## In6AlAs6Sb (R3m)
SevenNet-l3i5 (machine-learned potential) results
cell volume V (hexagonal axes, 42 atoms): 1247 Å³

## Zr2FeNi3 (R-3m)
EAM (force field) results
cell volume V (hexagonal axes): 242.9 Å³
number of formula units Z: 3

## zinc selenite (ZnSeO3) (P2_1/c)
PBEsol results
cell volume V: 267.0 Å³
number of atoms in the cell: 20

## InAl4As5 (C2)
r2SCAN+rVV10 results
cell volume V: 947.2 Å³
number of formula units Z: 4

## YSc4N5 (R-3m)
PET-MAD-S 1.6 (machine-learned potential) results
cell volume V (hexagonal axes, Z = 3): 357.4 Å³

## Li2AgAl (Fm-3m)
r2SCAN results
cell volume V (16 atoms): 241.6 Å³

## Ca3AsP (Pm-3m)
LDA+SOC results
cell volume V (5 atoms): 148.3 Å³

## MgHgSi2P4 (I-4)
HSE06 results
cell volume V: 334.7 Å³
number of atoms in the cell: 16
volume per atom: 20.92 Å³

## MoIr (R-3m)
PBEsol results
cell volume V (hexagonal axes): 87.68 Å³
number of atoms in the cell: 6

## Pt5Cd (P4/mmm)
PET-OMat-S (machine-learned potential) results
cell volume V (Z = 1): 97.08 Å³

## Cu3Zn2Al (Cmmm)
r2SCAN results
cell volume V: 150.9 Å³
number of atoms in the cell: 12

## Mg4Hg2STe5 (P3m1)
PBEsol results
cell volume V: 301.8 Å³
number of formula units Z: 1